Q: What does GGA-PBE give for orthorhombic Ge6 Mn1 Ni2 Zr3 (space group Immm)?
A: The unit cell volume is 758.4 Å³, the number of formula units Z is 4 and the volume per atom is 15.80 Å³.

Q: What does r2SCAN meta-GGA give for cubic H1 Lu1 O1 (space group F$\bar{4}$3m)?
A: The unit cell volume (12 atoms) is 137.2 Å³ and the volume per atom is 11.44 Å³.

Task: estimate the GGA-PBEsol result for NaCl-type yttrium monosulfide.
Answer: unit cell volume 162.6 Å³, number of formula units Z 4 and volume per atom 20.32 Å³

Q: What does r2SCAN meta-GGA give for orthorhombic Mn4 Si2 Tm1 (space group Cmmm)?
A: The unit cell volume is 212.9 Å³, the number of formula units Z is 2 and the volume per atom is 15.21 Å³.

Task: estimate the HSE06+D3 result for rhombohedral Ag1 S2 Y1 (space group R3m).
Answer: unit cell volume (hexagonal axes, 12 atoms) 272.4 Å³

Task: estimate the GGA-PBEsol result for triclinic C1 Ge1 Si6 Sn4 (space group P1).
Answer: unit cell volume (Z = 1) 266.8 Å³

Task: estimate the DFT-LDA result for tetragonal HgBr (mercurous bromide) (space group I4/mmm).
Answer: unit cell volume (8 atoms) 220.9 Å³ and volume per atom 27.61 Å³

Q: What does DFT-LDA give for trigonal Cl1 H3 Pb2 (space group P$\bar{3}$m1)?
A: The unit cell volume (Z = 1) is 93.19 Å³.

Task: estimate the r²SCAN+rVV10 result for monoclinic Am1 O4 Rb4 (space group C2/m).
Answer: unit cell volume (Z = 2) 503.5 Å³ and volume per atom 27.97 Å³

Task: estimate the MACE-MPA-0 (machine-learned potential) result for IrO2 (space group P42/mnm).
Answer: unit cell volume 66.66 Å³ and number of formula units Z 2

Q: What does r2SCAN meta-GGA give for hexagonal Al6 Ca1 Mg2 O12 (space group P$\bar{6}$)?
A: The unit cell volume is 185.6 Å³, the number of formula units Z is 1 and the volume per atom is 8.840 Å³.

Task: estimate the PBE+D3(BJ) result for GeSbSe (space group Pnna).
Answer: unit cell volume 690.1 Å³ and number of formula units Z 8